Simulation summary

Within PBEsol, a slab cut parallel to the (100) plane of Au2 Ba1 In1 Sn1 (≈9 Å thick, Au → Pd substitution at the outermost Au sites) is found to have a mean distance to the nearest neighbour of 2.824 Å, a height between the outermost atoms of 7.121 Å and a distance from a replaced site to the nearest atom of the rest of the film of 2.610 Å.
Within r²SCAN, Be1 O4 P1 Rb1(100) surface (No. 33) (alternative termination) is found to have a surface energy of 0.77 J/m2.
Co1 Cr1 O3 (No. 148) was studied in r2SCAN+U, where its bulk modulus equals 232 GPa.
C4 Ta3 Zr1 (No. 221) was studied in r²SCAN (remark: metallic, and in good metals electrons carry most of the heat), where its electronic thermal conductivity by Wiedemann Franz at 300 K equals 35 W/(m K), its bulk over shear modulus equals 1.40, its longitudinal sound speed equals 7.04 km/s, its transverse sound speed equals 4.26 km/s, its mean sound speed equals 4.71 km/s, its Debye temperature equals 621 K and its minimum lattice thermal conductivity equals 1.7 W/(m K).